Simulation summary

Ti2TlC (space group P63/mmc), electrons / HSE06 + spin-orbit coupling / S at carrier concentration 1e+18 cm⁻³ and T = 900 K: 24 μV K⁻¹ / S at carrier concentration 1e+19 cm⁻³ and T = 900 K: 24 μV K⁻¹ / S at carrier concentration 1e+20 cm⁻³ and T = 900 K: 24 μV K⁻¹ / S at carrier concentration 1e+21 cm⁻³ and T = 900 K: 23 μV K⁻¹
InZnAsTe (space group No. 160), holes / r²SCAN + spin-orbit coupling (remark: The undoped crystal's own electrons and holes change the coefficient by 10 μV/K or more up to 10¹⁸ per cm³ at 600 K and up to 10¹⁹ at 900 K, and the second set's often at heavier doping and lower temperature too. Those values hang on the gap, and on giving electrons and holes the same relaxation time. r2SCAN usually makes a gap too narrow. HSE06 gives these bands a gap of 0.81 eV) / S at carrier concentration 1e+18 cm⁻³ and T = 900 K: 22 μV K⁻¹ / S at carrier concentration 1e+19 cm⁻³ and T = 900 K: 398 μV K⁻¹ / S at carrier concentration 1e+20 cm⁻³ and T = 900 K: 232 μV K⁻¹ / S at carrier concentration 1e+21 cm⁻³ and T = 900 K: 97 μV K⁻¹
Cs7Au5O2 (space group Immm), electrons / HSE06 + spin-orbit coupling / S at carrier concentration 1e+18 cm⁻³ and T = 900 K: -617 μV K⁻¹ / S at carrier concentration 1e+19 cm⁻³ and T = 900 K: -420 μV K⁻¹ / S at carrier concentration 1e+20 cm⁻³ and T = 900 K: -230 μV K⁻¹ / S at carrier concentration 1e+21 cm⁻³ and T = 900 K: -77 μV K⁻¹
ZnMg2O3 (space group No. 164), electrons / r²SCAN + spin-orbit coupling / S at carrier concentration 1e+18 cm⁻³ and T = 900 K: -499 μV K⁻¹ / S at carrier concentration 1e+19 cm⁻³ and T = 900 K: -303 μV K⁻¹ / S at carrier concentration 1e+20 cm⁻³ and T = 900 K: -129 μV K⁻¹
V2Nb2BaO11 (space group No. 166), electrons / r²SCAN + spin-orbit coupling / S at carrier concentration 1e+18 cm⁻³ and T = 900 K: -733 μV K⁻¹ / S at carrier concentration 1e+19 cm⁻³ and T = 900 K: -535 μV K⁻¹ / S at carrier concentration 1e+20 cm⁻³ and T = 900 K: -341 μV K⁻¹ / S at carrier concentration 1e+21 cm⁻³ and T = 900 K: -165 μV K⁻¹
ScAgBaS3 (space group No. 11), holes / HSE06 + spin-orbit coupling / S at carrier concentration 1e+18 cm⁻³ and T = 900 K: 649 μV K⁻¹ / S at carrier concentration 1e+19 cm⁻³ and T = 900 K: 451 μV K⁻¹ / S at carrier concentration 1e+20 cm⁻³ and T = 900 K: 256 μV K⁻¹ / S at carrier concentration 1e+21 cm⁻³ and T = 900 K: 82 μV K⁻¹
Zn2CdTe3 (space group No. 9), holes / r²SCAN + spin-orbit coupling / S at carrier concentration 1e+18 cm⁻³ and T = 900 K: 614 μV K⁻¹ / S at carrier concentration 1e+19 cm⁻³ and T = 900 K: 416 μV K⁻¹ / S at carrier concentration 1e+20 cm⁻³ and T = 900 K: 226 μV K⁻¹ / S at carrier concentration 1e+21 cm⁻³ and T = 900 K: 82 μV K⁻¹
GaAgCaF6 (space group No. 163), electrons / HSE06 + spin-orbit coupling / S at carrier concentration 1e+18 cm⁻³ and T = 900 K: -559 μV K⁻¹ / S at carrier concentration 1e+19 cm⁻³ and T = 900 K: -362 μV K⁻¹ / S at carrier concentration 1e+20 cm⁻³ and T = 900 K: -178 μV K⁻¹
BiOS (space group No. 139), electrons / HSE06 + spin-orbit coupling / S at carrier concentration 1e+18 cm⁻³ and T = 900 K: -374 μV K⁻¹ / S at carrier concentration 1e+19 cm⁻³ and T = 900 K: -328 μV K⁻¹ / S at carrier concentration 1e+20 cm⁻³ and T = 900 K: -147 μV K⁻¹
L12 TiPt3 (space group Pm-3m), holes / r²SCAN + spin-orbit coupling (remark: The undoped crystal's own electrons and holes change the coefficient by 10 μV/K or more up to 10²¹ per cm³ at 300 K, up to 10²¹ at 600 K and up to 10²¹ at 900 K, and the second set's often at heavier doping and lower temperature too. Those values, of which some even have their sign reversed, hang on the overlap, and on giving electrons and holes the same relaxation time. HSE06 gives these bands no gap) / S at carrier concentration 1e+18 cm⁻³ and T = 900 K: -20 μV K⁻¹ / S at carrier concentration 1e+19 cm⁻³ and T = 900 K: -20 μV K⁻¹ / S at carrier concentration 1e+20 cm⁻³ and T = 900 K: -18 μV K⁻¹ / S at carrier concentration 1e+21 cm⁻³ and T = 900 K: 1 μV K⁻¹
SnBa2SbP (space group No. 11), electrons / HSE06 + spin-orbit coupling / S at carrier concentration 1e+18 cm⁻³ and T = 900 K: -125 μV K⁻¹ / S at carrier concentration 1e+19 cm⁻³ and T = 900 K: -162 μV K⁻¹ / S at carrier concentration 1e+20 cm⁻³ and T = 900 K: -133 μV K⁻¹
AuYSrSe3 (space group No. 11), holes / HSE06 + spin-orbit coupling / S at carrier concentration 1e+18 cm⁻³ and T = 900 K: 440 μV K⁻¹ / S at carrier concentration 1e+19 cm⁻³ and T = 900 K: 428 μV K⁻¹ / S at carrier concentration 1e+20 cm⁻³ and T = 900 K: 234 μV K⁻¹ / S at carrier concentration 1e+21 cm⁻³ and T = 900 K: 49 μV K⁻¹
ZnNdSbO (space group No. 129), holes / HSE06 / S at carrier concentration 1e+18 cm⁻³ and T = 900 K: 412 μV K⁻¹ / S at carrier concentration 1e+19 cm⁻³ and T = 900 K: 501 μV K⁻¹ / S at carrier concentration 1e+20 cm⁻³ and T = 900 K: 309 μV K⁻¹ / S at carrier concentration 1e+21 cm⁻³ and T = 900 K: 115 μV K⁻¹
BeSe (space group No. 136), electrons / HSE06 + spin-orbit coupling / S at carrier concentration 1e+18 cm⁻³ and T = 900 K: -595 μV K⁻¹ / S at carrier concentration 1e+19 cm⁻³ and T = 900 K: -397 μV K⁻¹ / S at carrier concentration 1e+20 cm⁻³ and T = 900 K: -209 μV K⁻¹ / S at carrier concentration 1e+21 cm⁻³ and T = 900 K: -92 μV K⁻¹
Bi2AsS2 (space group No. 12), electrons / r²SCAN + spin-orbit coupling (remark: The undoped crystal's own electrons and holes change the coefficient by 10 μV/K or more up to 10¹⁹ per cm³ at 300 K, up to 10²⁰ at 600 K and up to 10²⁰ at 900 K, and the second set's often at heavier doping and lower temperature too. Those values hang on the gap, and on giving electrons and holes the same relaxation time. r2SCAN usually makes a gap too narrow. HSE06 gives these bands a gap of 0.12 eV) / S at carrier concentration 1e+18 cm⁻³ and T = 900 K: -49 μV K⁻¹ / S at carrier concentration 1e+19 cm⁻³ and T = 900 K: -68 μV K⁻¹ / S at carrier concentration 1e+20 cm⁻³ and T = 900 K: -154 μV K⁻¹ / S at carrier concentration 1e+21 cm⁻³ and T = 900 K: -80 μV K⁻¹
ZnCl2 (space group No. 122), electrons / HSE06 + spin-orbit coupling / S at carrier concentration 1e+18 cm⁻³ and T = 900 K: -528 μV K⁻¹ / S at carrier concentration 1e+19 cm⁻³ and T = 900 K: -331 μV K⁻¹ / S at carrier concentration 1e+20 cm⁻³ and T = 900 K: -151 μV K⁻¹